We ran r²SCAN on a B1 LaN(311) slab (terminated by a half layer of La over N) and found that its out-of-plane displacement of outer lanthanum atoms (positive away from the slab centre) is -0.10 angstrom.
We ran r²SCAN on the (101) surface of SmZn2Al2 (I4/mmm) (ending in Zn over Al) and found that its out-of-plane displacement of outer zinc atoms (positive away from the slab centre) is 0.01 angstrom.
We ran r2SCAN+rVV10 on a 1T-HfTe<sub>2</sub>(0001) slab (terminated by Te over Hf) and found that its out-of-plane displacement of outer tellurium atoms (positive away from the slab centre) is 0.01 angstrom.
When a Ni<sub>8</sub>Pd(301) slab (#139) (terminated by Ni<sub>8</sub>Pd over Ni<sub>8</sub>Pd) is calculated with r²SCAN, the out-of-plane displacement of outer nickel atoms (positive away from the slab centre) is -0.03 angstrom and the out-of-plane displacement of outer palladium atoms (positive away from the slab centre) is 0.10 angstrom.
When a ScGaO<sub>3</sub>(100) slab (#15) (terminated by Ga over O) is calculated with r²SCAN, the out-of-plane displacement of outer gallium atoms (positive away from the slab centre) is -0.78 angstrom.
We ran r2SCAN+U+rVV10 on a CsNiCl<sub>3</sub>(11-20) slab (#194) (terminated by a half layer of CsNiCl over Cl) and found that its out-of-plane displacement of outer cesium atoms (positive away from the slab centre) is -0.20 angstrom, its out-of-plane displacement of outer chlorine atoms (positive away from the slab centre) is 0.52 angstrom and its out-of-plane displacement of outer nickel atoms (positive away from the slab centre) is -0.48 angstrom.
We ran r²SCAN on a rock-salt AlN(110) slab (terminated by AlN over AlN) and found that its out-of-plane displacement of outer aluminum atoms (positive away from the slab centre) is -0.14 angstrom and its out-of-plane displacement of outer nitrogen atoms (positive away from the slab centre) is -0.04 angstrom.
When an ordered Sn<sub>0.25</sub>Ge<sub>0.75</sub>Te(102) slab (#47) (terminated by SnGe<sub>3</sub>Te<sub>4</sub> over SnGe<sub>3</sub>Te<sub>4</sub>) is calculated with r2SCAN+rVV10, the out-of-plane displacement of outer germanium atoms (positive away from the slab centre) is -0.24 angstrom and the out-of-plane displacement of outer tin atoms (positive away from the slab centre) is -0.11 angstrom.
When an orthorhombic GdNiO<sub>3</sub>(100) slab (terminated by 2 O over Gd) is calculated with r²SCAN, the out-of-plane displacement of outer oxygen atoms (positive away from the slab centre) is -0.19 angstrom.
When the (103) facet of thulium iron silicide (TmFe2Si2) (I4/mmm) (outermost layer Fe, subsurface Si) is calculated with r²SCAN, the out-of-plane displacement of outer iron atoms (positive away from the slab centre) is -0.37 angstrom.
When a EuBN<sub>2</sub>(11-20) slab (#167) (terminated by N over 2 Eu) is calculated with r²SCAN, the out-of-plane displacement of outer nitrogen atoms (positive away from the slab centre) is -0.09 angstrom.
We ran r²SCAN on a Dy<sub>3</sub>CuGeS<sub>7</sub>(10-10) slab (#173) (terminated by S over S and Dy) and found that its out-of-plane displacement of outer sulfur atoms (positive away from the slab centre) is -0.03 angstrom.